{"formula": "AlFe3Si2", "sg": "P6/mmm", "xc": "r2SCAN", "volume of the unit cell (6 atoms) [Å³]": 80.76, "volume per atom [Å³]": 13.46}
{"formula": "Al5PSb4", "sg": "I-4", "xc": "PET-MAD-S 1.6 (machine-learned potential)", "volume of the unit cell [Å³]": 548.7, "number of formula units Z": 2, "volume per atom [Å³]": 27.43}
{"formula": "ordered Sn0.5Si0.5O2", "sg": "I-4", "xc": "MACE-MPA-0 (machine-learned potential)", "volume of the unit cell (12 atoms) [Å³]": 223.2}
{"formula": "HfSnPt2Te8", "sg": "C2/m", "xc": "rev-vdW-DF2", "volume of the unit cell [Å³]": 672.8, "number of atoms in the cell": 24}
{"formula": "AlGa2Sb3", "sg": "F222", "xc": "PET-MAD-S 1.6 (machine-learned potential)", "volume of the unit cell [Å³]": 562.2, "number of atoms in the cell": 24}
{"formula": "GaAlZn4Y6", "sg": "C2/m", "xc": "HSE06", "volume of the unit cell [Å³]": 555.2, "number of atoms in the cell": 24}
{"formula": "Cd4SSeTe2", "sg": "P3m1", "xc": "LDA", "volume of the unit cell (8 atoms) [Å³]": 230.5}
{"formula": "Mo2Al2CN3", "sg": "P3m1", "xc": "PBE", "volume of the unit cell (8 atoms) [Å³]": 78.03}
{"formula": "ordered Mn2Ga0.5Al0.5", "sg": "P4/mmm", "xc": "PBEsol", "volume of the unit cell (6 atoms) [Å³]": 67.44, "volume per atom [Å³]": 11.24}
{"formula": "GaIn3N4", "sg": "P-43m", "xc": "mBEEF", "volume of the unit cell [Å³]": 115.8, "number of formula units Z": 1}
{"formula": "NiRh4La2As3", "sg": "P-4m2", "xc": "r2SCAN", "volume of the unit cell [Å³]": 181.0, "number of formula units Z": 1}
{"formula": "Zn6BaK4P6", "sg": "P312", "xc": "r2SCAN", "volume of the unit cell [Å³]": 429.6, "number of atoms in the cell": 17}